DFT results

Ba2BiTaO6 [C2/m], Ba on Bi's site by r2SCAN with HSE06 band edges (remark: The perfect crystal gains by a distortion that a defect or a carrier set off in another calculation, so it is probably unstable at 0 K, and these numbers are for the undistorted form) => number of unpaired electrons in the 0 charge state 1, number of unpaired electrons in the -1 charge state 0.00
GeO8Zr3 [I-42m], V_{Zr}, 4d site at (0, 0.5, 0.25) by r2SCAN with HSE06 band edges => number of unpaired electrons in the -4 charge state 0.00